{"formula": "monoclinic RbTaSI2Cl2", "sg": "#5", "xc": "HSE", "calculated band gap E_g [eV]": 2.54}
{"formula": "orthorhombic La2Cu2Zn", "sg": "#65", "xc": "r²SCAN", "calculated band gap E_g [eV]": 0.00}